Calculated properties

- MnCuGa, (11-20) film, about 8 Å thick, with Li for the outermost Cu: GGA-PBEsol net magnetization 1.0 Bohr magnetons per atom
- SrBi2Ta2O9 [I4/mmm]: HSE net magnetization 0.0 Bohr magnetons per atom
- orthorhombic Ti5Sn [Cmmm]: r²SCAN net magnetization 0.0 Bohr magnetons per atom
- monoclinic Cu2ZnSnTe2Se2 [C2]: HSE net magnetization 0.0 Bohr magnetons per atom
- tetragonal Hf4ZrCo5 [P4/mmm], (1 1 0) surface plane, 6.6 Å thin film: HSE (remark: doubtful) net magnetization 0.3 Bohr magnetons per atom
- triclinic V3Se4 [P-1], +1.5% strain along [001], no Poisson relaxation: r²SCAN net magnetization 0.6 Bohr magnetons per atom
- monoclinic MnPtSe4 [C2/m], 2D slab, 1-layer slab: sX-LDA (remark: not the ground state) net magnetization 0.5 Bohr magnetons per atom
- PuICl6 [C2/m]: r²SCAN+rVV10 net magnetization 0.0 Bohr magnetons per atom